Within r2SCAN+U, monoclinic Na2Cu2P2O7F2 in C2/c, monoclinic is found to have a magnitude of e²qQ/h at the Cu site of 107 MHz, a highest nuclear quadrupole resonance frequency of copper of 54.5 MHz, a Vzz at the P nucleus of 5.74 ×10²¹ V/m², an EFG asymmetry parameter η at the P site of 0.72, a Vzz at the F nucleus of 8.50 ×10²¹ V/m² and an EFG asymmetry parameter η at the F site of 0.21.
A Cl(i) center in melt-quenched amorphous O0.6Sc0.4 (site-averaged) was studied in HSE06 (remark: this method missed its lab check; a learned potential made the glass), where its 0 → -1 charge transition level above the valence band top, atoms fixed in the relaxed structure of charge state 0 equals 2.97 eV and its 0 → -1 charge transition level below the conduction band bottom, atoms fixed in the relaxed structure of charge state 0 equals 2.55 eV.
monoclinic MnHgTl2Cl6 in C2/m, monoclinic was studied in HSE06, where its calculated E_gap equals 2.37 eV.
Within r²SCAN, cubic AlIrCoV in F-43m, cubic is found to have a free-carrier plasma energy without interband screening of 1.67 eV, a lowest plasmon excitation energy of 20.11 eV, a solar absorptance of an opaque sample of 48 %, a visible transmittance T_vis at a film thickness of 10 nm of 14 % and an average interband dielectric loss factor ε″ over the 800–2500 nm band of 23.
Within r2SCAN+SOC, C5H8FNO2 in P212121 is found to have a valence-band spin splitting Δv of 0.00 meV and a conduction-band spin splitting Δc of 0.00 meV.
Within r²SCAN, orthorhombic Ir3W2B5 in Imm2, orthorhombic is found to have a 44 component of the elastic stiffness tensor in Voigt notation of 202 GPa, a 55 component of the elastic stiffness tensor in Voigt notation of 170 GPa and a 66 component of the elastic stiffness tensor in Voigt notation of 194 GPa.
Within r²SCAN, tetragonal KTlSe2H2 in I4/m, tetragonal is found to have a r2SCAN-calculated gap in the absence of spin-orbit effects of 2.13 eV.
trigonal WRbAsO6 in P312, trigonal was studied in r²SCAN, where its basal-plane hole effective mass equals 11 m₀ and its c-axis hole effective mass equals 7.0 m₀.
Within r2SCAN+rVV10, RbAgBiCl6 in C2 is found to have a spacing between the uppermost valence band and the next one of like spin of 0.14 eV.
triclinic TcCu2KBr8 in P-1, triclinic was studied in HSE06, where its calculated E_gap equals 0.88 eV.
Within r²SCAN, tetragonal Ni2Zr3 in P4/mbm, tetragonal is found to have a λ_dip (reflectance) of 410 nm and a reflectivity at the dip wavelength of 48 %.
a (111)-oriented cubic Laves phase Ir2Nd surface was studied in PBEsol, where its work function equals 2.96 eV.
Within HSE06+SOC, holes in Rb2TeSe4 in C2/m is found to have a 300 K Seebeck coefficient when doped to 1e+18 carriers per cubic centimeter of 612 μV/K, a 300 K Seebeck coefficient when doped to 1e+19 carriers per cubic centimeter of 415 μV/K, a 300 K Seebeck coefficient when doped to 1e+20 carriers per cubic centimeter of 229 μV/K and a 300 K Seebeck coefficient when doped to 1e+21 carriers per cubic centimeter of 83 μV/K.
Within r²SCAN, tetragonal ScYAs in I4/mmm, tetragonal is found to have a λ_dip (reflectance) of 520 nm and a reflectivity at the dip wavelength of 30 %.
a (001)-oriented monoclinic YPO4 surface in P21/c, monoclinic (outermost layer a half layer of O, subsurface Y) was studied in r²SCAN, where its surface energy σ equals 0.84 J m⁻².
A Se(As) center in rhombohedral In4CdAs4Se in R3m, rhombohedral (Wyckoff position 3a at (0, 0, 0.05), chemical potentials most favourable to the defect) was studied in r2SCAN+rVV10 with HSE06 band edges (remark: Its formation energy is below zero at every Fermi level, so either the crystal takes up this defect in bulk, or a competing phase that would limit it isn't listed), where its formation energy (charge +1, Fermi level at VBM) equals -0.71 eV and its formation energy (charge 0, Fermi level at VBM) equals -0.28 eV.